At the DFT (r2SCAN) level, orthorhombic GaFeHf (space group Amm2) shows a shear modulus of 83.2 GPa, a Young's modulus of 208 GPa, a Poisson ratio of 0.25, a density of 10.9 g/cm³, a hydrostatic bulk modulus of 139 GPa and a universal anisotropy index of 0.11.

According to r2SCAN+U+rVV10, MnF4 (space group P21/c) (at 300 K) has a lattice thermal conductivity within one 100 nm grain (a) of 0.86 W/(m K), a lattice thermal conductivity within one 100 nm grain (b) of 1.8 W/(m K) and a lattice thermal conductivity within one 100 nm grain (c) of 2.7 W/(m K).

At the DFT (PBEsol) level, monoclinic V$_{3}$S$_{4}$(110) surface (space group C2/m) (film thickness 15.3 Å) (remark: not the ground state) shows a work function of 4.9 eV.

At the HSE06+SOC level, free carriers (electrons) in tetragonal Li$_{2}$CN$_{2}$ (space group I4/mmm) shows a highest power factor over relaxation time (with a coefficient of at least 100 microvolt per K, 600 K) of 16 ×10¹⁰ W/(m K² s).

At the DFT (r2SCAN) level, cubic Ga$_{2}$Co$_{21}$B$_{6}$ (space group Fm-3m) (at 600 kelvin) (remark: metallic, and in good metals electrons carry most of the heat; the lattice part leaves out scattering by electrons, so may be too high) shows a lattice thermal conductivity of 2.1 W/(m K), an isotopically pure lattice thermal conductivity of 2.2 W/(m K), a lattice thermal conductivity in 100 nm grains of 1.8 W/(m K), a lattice thermal diffusivity of 0.51 mm²/s, an isochoric heat capacity of 4.10 MJ/(m³ K) and a heat capacity weighted anharmonic linewidth percent of frequency of 3.1.

At the r2SCAN and r2SCAN+rVV10 level, orthorhombic SnZrSe$_{4}$ (space group Imm2) shows a largest Pockels coefficient of 7.31 pm/V, a largest n3r of 188 pm/V and a largest n3r over the permittivity along the field of 13.9 pm/V.

At the r2SCAN+U level, orthorhombic Ni$_{3}$MoO$_{10}$Te$_{2}$ (space group P2$_{1}$2$_{1}$2$_{1}$) shows an elastic constant (C44) of 24.6 GPa, an elastic constant (C55) of 32.1 GPa and an elastic constant (C66) of 35.2 GPa.

According to r2SCAN+U, monoclinic NiAgF$_{6}$ (space group P2$_{1}$/c) (at 600 kelvin) has a median free path (heat carriers) of 10 nm, a median speed (heat carriers) of 3.0 km/s and a median lifetime (heat carriers) of 3.3 ps.

At the DFT (r2SCAN) level, monoclinic Cr$_{5}$CsSe$_{8}$ (space group C2/m) (at 600 kelvin) shows a frequency below which heat is carried in 100 nm grains (50%) of 67 cm-1 and a frequency below which heat is carried in 100 nm grains (90%) of 128 cm-1.

According to DFT (r2SCAN), hexagonal Y$_{4}$SnC$_{2}$Bi (space group P-6m2) has a mean Bader charge (Y) of 1.72 e, a mean Bader charge (Sn) of -1.19 e, a mean Bader charge (C) of -2.33 e and a mean Bader charge (Bi) of -1.05 e.

According to DFT (r2SCAN), hexagonal Mg$_{6}$Ca$_{7}$Si$_{14}$ (space group P6/mmm) has an energy of formation of -0.3 eV/atom.

At the DFT (r2SCAN) level, monoclinic CsSbO$_{2}$ (space group C2/c) shows a density of 4.94 g/cm³, an energy above competing phases of -37 meV/atom and a cohesive energy of 3.84 eV/atom.